Crystal & Space group & Method & Real part of the dielectric constant at a wavelength of 633 nm & Imaginary part of the relative permittivity at 633 nm \\
\hline
YPd$_{2}$In$_{2}$ & P4/nmm, No. 129 & r2SCAN meta-GGA & -6.8 & 9.1 \\
HfRh2Si2 & I4/mmm & r2SCAN meta-GGA & -2.3 & 18 \\
Y$_{3}$AsSe$_{2}$ & P$\bar{3}$m1, No. 164 & r2SCAN meta-GGA & 0.05 & 1.2 \\
Ca$_{2}$Rh$_{2}$Sn$_{3}$ & C2/m, No. 12 & r2SCAN meta-GGA & 2.2 & 14 \\
LaCoRuB$_{2}$ & I$\bar{4}$m2, No. 119 & r2SCAN meta-GGA & 5.2 & 18 \\
ordered SnTe$_{0.8}$S$_{0.2}$ & I4/mmm, No. 139 & r2SCAN+rVV10 & -13 & 50 \\
Ca2Ir4GeAs3 & P-4m2 & r2SCAN meta-GGA & -2.0 & 15 \\
CaPd$_{4}$Al$_{6}$ & P$\bar{6}$m2, No. 187 & r2SCAN meta-GGA & -12 & 12 \\
Zr$_{2}$Ir$_{3}$Pt$_{3}$ & Pmmm, No. 47 & r2SCAN meta-GGA & 11 & 21 \\
Ti2NiPtCu2Al2 & P-4m2 & r2SCAN meta-GGA & 4.2 & 18 \\
La$_{3}$Rh$_{2}$In$_{4}$ & P$\bar{6}$, No. 174 & r2SCAN meta-GGA & 2.3 & 24 \\
Y6Ge2BiSe3 & C2/m & r2SCAN+rVV10 & 6.5 & 9.9 \\
La$_{3}$RhPt$_{8}$ & R$\bar{3}$m, No. 166 & r2SCAN meta-GGA & -3.2 & 24 \\
Ba2ZnIn7 & P-4m2 & r2SCAN meta-GGA & -0.95 & 25 \\
ScRuSn$_{2}$ & I4/mmm, No. 139 & r2SCAN meta-GGA & -4.1 & 24 \\
CaLa$_{2}$Bi$_{3}$ & Immm, No. 71 & r2SCAN+rVV10 & 5.1 & 7.5 \\
Rh$_{2}$HfAl & Fm$\bar{3}$m, No. 225 & r2SCAN meta-GGA & 3.6 & 17 \\
Ir$_{2}$Ga & Cmc2$_{1}$, No. 36 & r2SCAN meta-GGA & 1.2 & 34 \\
Nb4GaB2P & P-6m2 & r2SCAN meta-GGA & 8.1 & 21 \\
ScRh5Ga4 & P4/mmm & r2SCAN meta-GGA & 3.6 & 17 \\
Nb$_{4}$InSnC$_{2}$ & P$\bar{6}$m2, No. 187 & r2SCAN meta-GGA & 4.7 & 17 \\
CuTe & C2/m, No. 12 & r2SCAN meta-GGA & -3.1 & 4.7 \\
MgHf & Pmmn, No. 59 & r2SCAN meta-GGA & -4.1 & 23 \\
Ba3Fe2O7 & I4/mmm & r2SCAN+U & 3.1 & 3.1 \\